In2GaP2As (I4mm) was studied in revTPSS, where its unit cell volume equals 241.2 Å³ and its number of atoms in the cell equals 12.
Cs2AlH5 (P4/mmm, #123) was studied in HSE06, where its unit cell volume equals 158.7 Å³, its number of atoms in the cell equals 8 and its volume per atom equals 19.83 Å³.
Within PET-MAD-S 1.6 (machine-learned potential), TaMo5 (P2/m, #10) is found to have a unit cell volume of 96.52 Å³, a number of formula units Z of 1 and a volume per atom of 16.09 Å³.
Ti6V9Al (Pm-3m) was studied in r²SCAN, where its unit cell volume (Z = 1) equals 252.0 Å³ and its volume per atom equals 15.75 Å³.
Within r2SCAN+rVV10, TlHgPS4 (P21/m, #11) is found to have a unit cell volume (14 atoms) of 339.5 Å³.
Within r²SCAN, Ni8SiP2 (Immm, #71) is found to have a unit cell volume of 235.2 Å³ and a number of formula units Z of 2.
Sc3RhB2 (Cm, #8) was studied in r²SCAN, where its unit cell volume (156 atoms) equals 2312 Å³.
Dy6NiCl10 (P-1, #2) was studied in r2SCAN+rVV10, where its unit cell volume (17 atoms) equals 448.5 Å³.
Within HSEsol, Zr3Mo (Imma, #74) is found to have a unit cell volume (Z = 4) of 325.7 Å³.
Within r²SCAN, Pt2Sc2O7 (Imma, #74) is found to have a unit cell volume (Z = 4) of 480.9 Å³.
Within PBEsol, NiP (Cmcm, #63) is found to have a unit cell volume (Z = 4) of 94.49 Å³.
La5Si2O12 (C2/m, #12) was studied in PBEsol, where its unit cell volume equals 534.9 Å³ and its number of formula units Z equals 2.